DFT results

Cs2TcF7 (C2/c) | DFT-HSE06 | theoretical energy gap 3.9 eV
AgAsF$_{6}$ (#225) | DFT-HSE06 | theoretical energy gap 3.9 eV